{"compound": "sodium tetratellurite", "space_group": "P-1, No. 2", "method": "r²SCAN", "electron band mass [mₑ]": 1.40}
{"compound": "C6H6CaCl2N2O", "space_group": "Pc, No. 7", "method": "r²SCAN+rVV10", "Ca-site Vzz [×10²¹ V/m²]": -2.26, "asymmetry parameter η of the Ca EFG tensor": 0.34, "Ca quadrupolar coupling constant CQ (absolute value) [MHz]": 2.23, "highest NQR transition frequency for Ca [MHz]": 0.472, "O-site Vzz [×10²¹ V/m²]": -13.8, "asymmetry parameter η of the O EFG tensor": 0.55}
{"compound": "Ti3C2N", "space_group": "P-3m1, No. 164", "method": "AM05", "average DOS within approximately ±0.2 eV of the Fermi level [states/eV per atom]": 0.236}
{"compound": "Hf3Mo3As2P", "space_group": "P-62m, No. 189", "method": "r²SCAN", "number of electrons in occupied 4p states per As atom": 3.6, "EF-referenced center of mass of the occupied As 4p partial DOS [eV]": -4.49, "number of electrons in occupied 3p states per P atom": 3.4, "EF-referenced center of mass of the occupied P 3p partial DOS [eV]": -5.20}
{"compound": "IGZO", "space_group": "P2/m, No. 10", "system": "substitutional Al on the Ga site paired with an interstitial H atom (Al_Ga–H_i), an ordered alloy", "method": "HSE", "complex binding energy for Al_Ga^0 + H_i^+1 -> (Al_Ga–H_i)^+1 (positive means attraction) [eV]": 0.03}
{"compound": "lanthanum oxybromide", "space_group": "P4/nmm, No. 129", "method": "r²SCAN", "formation enthalpy [eV/atom]": -3.29}
{"compound": "VCo", "space_group": "Pm-3m, No. 221", "method": "r²SCAN", "shear modulus [GPa]": 106, "Young modulus [GPa]": 271}
{"compound": "BiSc(BO3)2", "space_group": "R-3, No. 148", "system": "substitutional Ni on the Sc site (NiSc), in the growth that favours it most", "method": "r²SCAN with HSE06 band edges", "formation energy for EF in the middle of the band gap [eV]": -0.30}
{"compound": "amorphous 55GeO2–45SiO2 (mol%)", "method": "r²SCAN+rVV10", "remark": "a learned potential made the glass; the cells have voids", "mean Born effective charge of germanium [e]": 3.20, "mean Born effective charge of oxygen [e]": -1.62, "mean Born effective charge of silicon [e]": 3.27}
{"compound": "Ta2Pd3Se8", "space_group": "Pbam, No. 55", "system": "vacancy on the Ta sublattice (VTa), in the growth that favours it most", "method": "r²SCAN with HSE06 band edges", "defect formation energy of the +3 charge state for EF at the valence band edge [eV]": 2.55, "defect formation energy of the +1 charge state for EF at the valence band edge [eV]": 2.06, "defect formation energy of the 0 charge state for EF at the valence band edge [eV]": 2.62, "defect formation energy of the -1 charge state for EF at the valence band edge [eV]": 3.41, "defect formation energy of the -2 charge state for EF at the valence band edge [eV]": 5.05}
{"compound": "AgCd2GaS4", "space_group": "Pmn21, No. 31", "method": "G₀W₀@r²SCAN", "calculated difference between the direct and fundamental G0W0 band gaps without excitonic effects [eV]": 0.00}
{"compound": "strontium orthogermanate", "space_group": "Pna21, No. 33", "system": "interstitial H atom (H_i), in the growth that favours it most", "method": "r²SCAN with HSE06 band edges", "defect formation energy of the +1 charge state for EF at the valence band edge [eV]": -2.10, "defect formation energy of the -1 charge state for EF at the valence band edge [eV]": 5.58}
{"compound": "NbCoIrAl", "space_group": "F-43m, No. 216", "method": "r²SCAN", "D(EF) [per eV per atom]": 0.050}
{"compound": "Hf3TiN4", "space_group": "R-3m", "method": "Eliashberg theory (on r²SCAN's linear response, with PBEsol's spin-orbit correction)", "Sommerfeld coefficient γ (r2SCAN, SOC-corrected where applicable) [mJ/(mol K²)]": 11.29, "superconducting transition temperature from anisotropic Eliashberg theory in r2SCAN, including any correction for spin-orbit coupling [K]": 12.3, "electron-phonon coupling strength": 0.86, "isotropic Eliashberg Tc [K]": 11.9, "superconducting gap variation across the Fermi surface (r2SCAN, SOC-corrected where applicable) [%]": 39, "r2SCAN London penetration depth λL in the clean limit, including any SOC correction [nm]": 39}
{"compound": "Ba3Rh4In4", "space_group": "I-43m", "method": "r²SCAN", "avg. Bader vol. (Ba) [Å^3]": 28.1, "avg. Bader vol. (Rh) [Å^3]": 22.9, "avg. Bader vol. (In) [Å^3]": 27.1}
{"compound": "BaSrMgAs2", "space_group": "Cmc21, No. 36", "method": "r²SCAN+rVV10", "rms displacement u_rms of Mg along [100] at T = 298 K [Å]": 0.094, "root-mean-square displacement of magnesium atoms along b at 298 K [Å]": 0.103, "rms thermal displacement of Mg atoms parallel to c at 298 K [Å]": 0.117, "rms displacement u_rms of As along [100] at T = 298 K [Å]": 0.088, "root-mean-square displacement of arsenic atoms along b at 298 K [Å]": 0.098, "rms thermal displacement of As atoms parallel to c at 298 K [Å]": 0.109}
{"compound": "YTc2", "space_group": "C2/c, No. 15", "method": "r²SCAN", "magnetic moment per atom [μB/atom]": 0.00}
{"compound": "PbCdSe2", "space_group": "P63mc", "system": "-4.5% uniaxial strain along [11-20]", "method": "r²SCAN", "lattice parameter along the a axis [Å]": 4.280, "cell parameter along the c axis [Å]": 15.70, "crystallographic density Dx [g/cm3]": 6.605, "average nearest-neighbor distance ⟨dNN⟩ [Å]": 2.710, "shortest center-to-vertex distance in the Cd coordination polyhedron [Å]": 2.658, "distance from Cd to its farthest first-shell neighbor [Å]": 2.674}
{"compound": "Ba3ZnSi2", "space_group": "P21/c, No. 14", "method": "HSE", "mean atomic volume [Å³/atom]": 37.9}
{"compound": "PbBr2 (001)/KLaTe2 (0001)", "method": "r²SCAN+rVV10 with HSE06 band edges", "valence band offset (PbBr2 relative to KLaTe2) [eV]": -2.99}
{"compound": "Mg6PdIn", "space_group": "P4/mmm, No. 123", "method": "r²SCAN", "Pd 4d projected DOS at the Fermi level (states/eV per Pd atom)": 0.093, "In 5s projected DOS at the Fermi level (states/eV per In atom)": 0.056, "In 5p projected DOS at the Fermi level (states/eV per In atom)": 0.60}
{"compound": "MnRuCuAl2", "space_group": "I4mm, No. 107", "system": "double counting: fixed, kelvin: 600", "method": "r²SCAN+DMFT at 600 K with a fixed double counting", "magnetic-ion share of the DMFT DOS at the gap edge where that share is smaller (0 if gapless or if a wide band sets the gap) [%]": 0.00}
{"compound": "Mn5(SO3)2(SO4)(OH)4·2H2O", "space_group": "P21/m, No. 11", "method": "r²SCAN+U shifted to the HSE06 gap", "long-wavelength refractive index": 1.67, "clamped-ion dielectric permittivity ε(∞)": 2.79, "n at 589 nm": 1.69, "Δn(λ → ∞)": 0.027, "optical birefringence at 589 nm": 0.029, "Abbe value": 50}
{"compound": "Ge2MoN4", "space_group": "R3m", "method": "r²SCAN", "bulk modulus [GPa]": 92}
{"compound": "bixbyite In2O3", "space_group": "Ia-3", "system": "vacancy of In next to a vacancy of O", "method": "HSE", "remark": "the host may rearrange around v_In–v_O(+2)", "(+2/−1) transition level above the valence band [eV]": 1.49, "(+2/−1) transition level below the conduction band [eV]": 1.11}
{"compound": "RbSmTe2", "space_group": "R-3m, No. 166", "method": "r²SCAN+rVV10", "average Rb Bader charge [e]": 0.78, "average Sm Bader charge [e]": 1.78, "average Te Bader charge [e]": -1.28}
{"compound": "luzonite Cu3AsS4", "method": "r²SCAN", "average Cu Bader charge [e]": 0.57, "average As Bader charge [e]": 1.00, "average S Bader charge [e]": -0.68}
{"compound": "SiH2", "space_group": "P21/m, No. 11", "method": "r²SCAN+rVV10", "splitting of the top two valence bands [eV]": 0.15}
{"compound": "NbHfPt2Se8", "space_group": "C2/m, No. 12", "method": "r²SCAN+rVV10", "average DOS within approximately ±0.4 eV of the Fermi level [states/eV per atom]": 0.265}
{"compound": "K4NaCe3O8", "space_group": "R-3m", "method": "r²SCAN+U", "average K Bader charge [e]": 0.81, "average Na Bader charge [e]": 0.87, "average Ce Bader charge [e]": 2.23, "average O Bader charge [e]": -1.35}
{"compound": "IrCo3Ni(11-20)", "space_group": "R3m, No. 160", "system": "3.8 Å film", "method": "r²SCAN", "average DOS within approximately ±0.2 eV of the Fermi level [states/eV per atom]": 0.920, "spin polarisation in the vicinity of the Fermi level [%]": -58.46, "largest atomic spin magnetic moment [Bohr magnetons]": 2.135}
{"compound": "LaInSe2", "space_group": "P21", "method": "GGA-PBEsol", "remark": "doubtful: it relaxed to a cell whose proportions differ from the given one's by over 8%", "mean atomic volume [Å³/atom]": 25.8}